Formula & Functional & Remark & Result \\
\hline
Pm-3m LaZn(100) on Ibam SiSe2(010) & r²SCAN+rVV10 with HSE06 band edges & this method failed a lab check: a barrier's change between two metals on one substrate & electron barrier 0.988 eV; hole barrier 1.67 eV \\
Fm-3m ThN(100) on R-3m B(10-11) & r²SCAN+rVV10 with HSE06 band edges & this method failed a lab check: a barrier's change between two metals on one substrate & electron barrier 1.80 eV; hole barrier 0.26 eV \\
Hf(10-10)/CdO(100) interface & r²SCAN+rVV10 with HSE06 band edges & this method failed a lab check: a barrier's change between two metals on one substrate & electron barrier -1.32 eV; hole barrier 2.20 eV \\
Cd(0001) coating on Ca-terminated CaTiO3(010) & r²SCAN+rVV10 with HSE06 band edges & - & electron barrier 1.13 eV \\
tetragonal YSi2(001)/InGaSb2(001) [zincblende (100)] interface & r²SCAN+rVV10 with HSE06 band edges & this method failed a lab check: a barrier's change between two metals on one substrate & electron barrier 0.07 eV; hole barrier 0.05 eV \\
Pm-3m FeCo(110) on P63mc BeO(10-10) & r²SCAN+rVV10 with HSE06 band edges & this method failed a lab check: a barrier's change between two metals on one substrate & electron barrier 5.03 eV; hole barrier 4.57 eV \\
P-6m2 NbN(10-10) on F-43m CdSe(110) & r²SCAN+rVV10 with HSE06 band edges & this method failed a lab check: a barrier's change between two metals on one substrate & electron barrier 0.70 eV; hole barrier 0.69 eV \\
hexagonal C(0001)/CrCl3(0001) interface & r²SCAN+rVV10 with HSE06 band edges & this method failed a lab check: a barrier's change between two metals on one substrate & electron barrier 0.64 eV; hole barrier 3.28 eV \\